{"compound": "SnAlV6", "space_group": "Pm-3, no. 200", "method": "PBEsol", "unit-cell volume [Å³]": 112.5, "number of formula units Z": 1}
{"compound": "CuSnGe", "space_group": "F-43m, no. 216", "method": "MS0", "volume of the unit cell (Z = 4) [Å³]": 229.5}
{"compound": "Al2AgAu2La", "space_group": "P-3m1, no. 164", "method": "PBEsol", "cell volume [Å³]": 119.8, "number of atoms in the cell": 6}
{"compound": "In2GaBAlSb5", "space_group": "C2, no. 5", "method": "PBEsol", "conventional cell volume [Å³]": 1140, "number of atoms in the cell": 40}
{"compound": "CuCo3Ta2", "space_group": "R-3m, no. 166", "method": "HSE06", "unit-cell volume (hexagonal axes) [Å³]": 226.6, "number of atoms in the cell": 18}
{"compound": "lead monoxide", "space_group": "Ibam, no. 72", "method": "r²SCAN", "volume of the conventional unit cell [Å³]": 331.0, "number of formula units Z": 8}
{"compound": "InScY2N4", "space_group": "C2/m, no. 12", "method": "PBEsol", "unit cell volume [Å³]": 418.8, "number of atoms in the cell": 32, "volume per atom [Å³]": 13.09}
{"compound": "Au2BrCl", "space_group": "I-4m2", "method": "LDA", "volume of the conventional unit cell (16 atoms) [Å³]": 388.4}
{"compound": "Pb3C2Ge", "space_group": "P3m1, no. 156", "method": "PBE", "cell volume (Z = 1) [Å³]": 141.9}
{"compound": "GaZn2CuBa", "space_group": "Imm2, no. 44", "method": "PBEsol", "conventional cell volume [Å³]": 203.8, "number of atoms in the cell": 10}
{"compound": "ScAlN2", "space_group": "C2/m", "method": "PET-OMAD-S (machine-learned potential)", "conventional cell volume [Å³]": 183.2, "number of formula units Z": 4}
{"compound": "In5Si", "space_group": "P2/m, no. 10", "method": "PET-OMat-S (machine-learned potential)", "volume of the unit cell (Z = 1) [Å³]": 156.1, "volume per atom [Å³]": 26.02}
{"compound": "matlockite-type strontium fluorobromide", "space_group": "P4/nmm, no. 129", "method": "PBE", "unit-cell volume [Å³]": 136.4, "number of formula units Z": 2, "volume per atom [Å³]": 22.73}
{"compound": "ZnCd2BeAs8", "space_group": "C222, no. 21", "method": "r2SCAN+rVV10", "volume of the unit cell (24 atoms) [Å³]": 528.5}
{"compound": "Sn5Pd2La4", "space_group": "C2/m, no. 12", "method": "r²SCAN", "conventional cell volume (Z = 2) [Å³]": 605.8, "volume per atom [Å³]": 27.53}
{"compound": "PdCoGe", "space_group": "Cmcm, no. 63", "method": "r²SCAN", "cell volume (12 atoms) [Å³]": 164.6}
{"compound": "AlIn3As4", "space_group": "R3m, no. 160", "method": "PET-OMAD-S+D3(BJ) (machine-learned potential)", "cell volume (hexagonal axes, 24 atoms) [Å³]": 624.7}
{"compound": "MgGe2Se3", "space_group": "P-3m1, no. 164", "method": "r²SCAN", "unit-cell volume [Å³]": 131.6, "number of formula units Z": 1}
{"compound": "CdMgS2", "space_group": "I-42d, no. 122", "method": "PBEsol", "cell volume V [Å³]": 377.6, "number of formula units Z": 4}
{"compound": "Ga2O3", "space_group": "R-3", "method": "r²SCAN", "unit-cell volume (hexagonal axes) [Å³]": 302.7, "number of atoms in the cell": 30}
{"compound": "AlGa4ZnIr6", "space_group": "P4mm, no. 99", "method": "r²SCAN", "cell volume V [Å³]": 164.4, "number of formula units Z": 1, "volume per atom [Å³]": 13.70}
{"compound": "InAg2BS4", "space_group": "I-4, no. 82", "method": "rMS-RPBEl", "volume of the conventional unit cell [Å³]": 330.0, "number of atoms in the cell": 16}
{"compound": "Li2RbBr3", "space_group": "Immm, no. 71", "method": "vdW-DF-cx", "unit cell volume (Z = 2) [Å³]": 334.9}
{"compound": "VMg2O3", "space_group": "Immm, no. 71", "method": "PBEsol", "unit cell volume (12 atoms) [Å³]": 112.1}